First-principles data

formula & space group & system & functional & remark & result \\
\hline
SrO(100) covered by Ru(10$\bar{1}$1) & - & - & r²SCAN+rVV10 & - & minimum interfacial distance 2.07 Å; dipole potential step across the interface 2.76 eV \\
TiNi3Al6 & Amm2 & - & AM05 & doubtful: it includes the strain energy of another functional's geometry & ΔH$_{f}$ -0.4 eV per atom \\
tetragonal Pd$_{7}$InBi$_{2}$Te$_{2}$ & I4/mmm & neutral In antisite on the Te site, 24 atoms/cell & r²SCAN+SOC & - & mean density of states in a window of roughly ±0.4 eV centred on E$_{F}$ 0.382 states/eV per atom \\
tetragonal PrCuAl$_{3}$ & I4mm & - & r2SCAN & - & lattice vibrational free energy at 50 K 38 meV per atom; lattice vibrational free energy at 100 K 36 meV per atom; lattice vibrational free energy at 200 K 21 meV per atom; lattice vibrational free energy at 298 K -4 meV per atom; lattice vibrational free energy at 600 K -123 meV per atom; lattice vibrational free energy at 1000 K -339 meV per atom \\
cubic Mg$_{3}$HgSe$_{4}$ & P$\bar{4}$3m & substitutional Ga impurity at the Hg site, 1/4 substitution & r2SCAN & - & lattice constant a 5.995 Å; mean distance between the dopant and its 4 nearest neighbours 2.501 Å; volume change per atom -0.377 % \\
tetragonal CoMn$_{2}$FeN$_{4}$ & I$\bar{4}$ & - & r2SCAN & - & nearest-neighbour bond length d(Mn–N) 1.86 Å; nearest-neighbour bond length d(Co–N) 1.93 Å; nearest-neighbour bond length d(Fe–N) 1.94 Å \\
EuCoAs2 & Cmcm & - & r2SCAN & - & ħω_p 2.57 eV; rms electron group velocity at E$_{F}$ 2.70 ×10⁵ m/s; figure of merit ρ$_{0λ}$ 21.7 ×10⁻¹⁶ Ω m²; ħω_p,min 1.92 eV; largest principal plasma frequency 3.04 eV; resistivity scaling figure of merit ρλ for the best axis 15.8 ×10⁻¹⁶ Ω m² \\
monoclinic SbPF$_{6}$ & Pm & - & r²SCAN+rVV10 & - & electron density-of-states effective mass 2.8 m0; conduction band effective density of states N$_{c}$ at 300 K 1.1e+20 cm⁻³; energy separation between the two lowest conduction bands 1.20 eV; m$_{h}$ 3.5 m0; effective hole mass for density of states calculations 6.0 m0; effective density of states in the valence band at 300 K 3.7e+20 cm⁻³ \\
orthorhombic InSn$_{4}$ & Cmmm & - & r2SCAN & - & reflectance at 450 nm 88 %; reflectance at 550 nm 87 %; reflectance at 633 nm 83 %; reflectance at 650 nm 83 % \\
Ga2Ge2O7 & C2/c & - & HSE06 & - & volume per atom 12 A^3/atom \\
trigonal TbAl$_{2}$Ge$_{2}$ & P$\bar{3}$m1 & - & r2SCAN & - & ħω_p 4.87 eV; rms electron group velocity at E$_{F}$ 8.25 ×10⁵ m/s; figure of merit ρ$_{0λ}$ 18.0 ×10⁻¹⁶ Ω m²; ħω_p,min 1.89 eV; largest principal plasma frequency 5.82 eV; resistivity scaling figure of merit ρλ for the best axis 12.9 ×10⁻¹⁶ Ω m² \\
hexagonal AcH$_{2}$F & P6$_{3}$/mmc & - & r2SCAN & - & valence-band separation E$_{v1}$ − E$_{v2}$ 0.99 eV \\
Sm$_{2}$O$_{2}$S(01$\bar{1}$1)/YScO$_{3}$(001) junction & - & - & r²SCAN+rVV10 with HSE06 band edges & 4f levels left out & hole barrier from the film into the substrate 0.559 eV; electron barrier from the substrate into the film -1.81 eV \\
SrBiGaO4 & Cmcm & - & r²SCAN shifted to the HSE06 gap & - & refractive index in the long-wavelength limit 2.03; high-frequency relative permittivity 4.14; RI at 589 nm 2.11; optical anisotropy Δn in the long-wavelength limit 0.153; Δn(589 nm) 0.175; V$_{d}$ 18 \\
monoclinic CrSn(PO$_{4}$)$_{2}$ & P2$_{1}$/m & - & r²SCAN+U & - & mean atomic spin moment of chromium including its induced spin density 4 Bohr magnetons \\
Ti4Sb2N & Pbam & - & r2SCAN & - & ΔH$_{f}$ -0.9 eV per atom \\
hexagonal NaGeSb & P6$_{3}$mc & biaxially strained by +2% in the (0001) plane & r²SCAN+SOC & - & volume per atom 29 A^3/atom \\
orthorhombic SnSi$_{4}$C & Imm2 & -3.6% equibiaxial strain in (001), other strain components zero & LDA & - & mean density of states in a window of roughly ±0.2 eV centred on E$_{F}$ 0.192 states/eV per atom; strain energy 36.34 meV per atom; mean in-plane stress σ$_{∥}$ (positive = tensile) -9.995 GPa \\
Tl3Mg2CoF9 & P-3m1 & - & r²SCAN+U & - & Co spin moment magnitude (with SOC) 2.67 Bohr magnetons \\
tetragonal YTiTa$_{2}$O$_{8}$ & I$\bar{4}$ & - & mBJ & - & net magnetization 0.1 μB per atom \\
trigonal CsRbTcF₆ (cesium rubidium technetium fluoride) & P3̄1c, #163 & - & r2SCAN & - & magnetisation μ$_{0M}$ 0.18 T \\
Zr2ZnAl & P4/mmm & - & r2SCAN & - & second-order elastic constant C$_{11}$ 116 GPa; second-order elastic constant C$_{12}$ 114 GPa; second-order elastic constant C$_{13}$ 96.2 GPa; second-order elastic constant C$_{33}$ 134 GPa; second-order elastic constant C$_{44}$ 88.2 GPa; second-order elastic constant C$_{66}$ 42.5 GPa \\
Fm-3m Ir2P(111) on P-1 Fe3Al2Si3(001) & - & - & r²SCAN+rVV10 with HSE06 band edges & this method failed a lab check: a barrier's change between two metals on one substrate & barrier height Φ$_{Bn}$ 0.84 eV; barrier height Φ$_{Bp}$ 0.17 eV \\
monoclinic PNH$_{3}$F$_{5}$ & P2$_{1}$/c & - & r²SCAN+rVV10 & - & volume per atom 9 A^3/atom \\